Formula; Symmetry; System; Theory; Remark; Result; observed
orthorhombic calcium thiosilicate; #40; -; DFT-r2SCAN; -; "direction-averaged optical dielectric constant 4.666; polarization-averaged long-wavelength refractive index 2.160"; -
monoclinic Sc₄Se₃STe₂; #5; (010) in-plane biaxial strain of +2%; DFT-r2SCAN; doubtful; "direction-averaged optical dielectric constant 9.174; polarization-averaged long-wavelength refractive index 3.029"; -
cubic copper(I) tetracyanoborate; #215; -; BLYP+U; -; "direction-averaged optical dielectric constant 2.807; polarization-averaged long-wavelength refractive index 1.675; double refraction (ne − no) 0.000"; -
cubic Cd₆TiO₈; #225; -; DFT-r2SCAN; doubtful; "direction-averaged optical dielectric constant 5.164; polarization-averaged long-wavelength refractive index 2.272"; -
double perovskite Ba₂UZnO₆; -; -; EV93; -; "direction-averaged optical dielectric constant 4.687; polarization-averaged long-wavelength refractive index 2.165; double refraction (ne − no) 0.000"; -
InGaZnO4; R3m; -4.5% uniaxial strain along [11-20], other dimensions held; DFT-PBEsol; doubtful; "direction-averaged optical dielectric constant 4.476; polarization-averaged long-wavelength refractive index 2.116"; unstrained InGaZnO4 (phase not stated): electronic permittivity = 3.6
rhombohedral barium metagermanate; #148; (11-20) in-plane biaxial strain of +1%; r2SCAN+D3(BJ); -; "direction-averaged optical dielectric constant 3.841; polarization-averaged long-wavelength refractive index 1.960"; unstrained BaGeO3 (hexagonal): refractive index = 1.678 (at 589 nm, least principal value)
orthorhombic stannic oxide; #72; -; r2SCAN+D3(BJ)-ATM; -; "direction-averaged optical dielectric constant 3.409; polarization-averaged long-wavelength refractive index 1.846"; "SnO2 (P42/mnm): refractive index = 2 (at 589 nm); SnO2 (rutile, P42/mnm): electronic permittivity = 4"
monoclinic RbAlTe₂; #15; -; DFT-r2SCAN; -; "direction-averaged optical dielectric constant 4.428; polarization-averaged long-wavelength refractive index 2.104"; -
trigonal SrNiSO₆; #149; -; DFT-PBEsol; doubtful; "direction-averaged optical dielectric constant 6.574; polarization-averaged long-wavelength refractive index 2.564"; -
rhombohedral Zn₂Ga₂O₅; #160; -; DFT-PBEsol; doubtful; "direction-averaged optical dielectric constant 4.599; polarization-averaged long-wavelength refractive index 2.145"; -
Ba2LuO3Br; P4/nmm; -; GAM; -; "direction-averaged optical dielectric constant 3.909; polarization-averaged long-wavelength refractive index 1.977; double refraction (ne − no) 0.033"; -
rhombohedral ZnGa₄P₄S; #160; -; r2SCAN+D3(BJ)-ATM; -; "direction-averaged optical dielectric constant 8.530; polarization-averaged long-wavelength refractive index 2.921"; -
tetragonal lithium aluminum diselenide; #122; -; SOGGA; -; "direction-averaged optical dielectric constant 5.124; polarization-averaged long-wavelength refractive index 2.264; double refraction (ne − no) 0.057"; -
Sr2Ca2SbBiO; I4mm; -; DFT-PBEsol; doubtful: two programs disagree under PBEsol; "direction-averaged optical dielectric constant 9.573; polarization-averaged long-wavelength refractive index 3.094"; -
orthorhombic CaMgSn₂O₆; #44; -; DFT-PBEsol; -; "direction-averaged optical dielectric constant 4.329; polarization-averaged long-wavelength refractive index 2.080"; -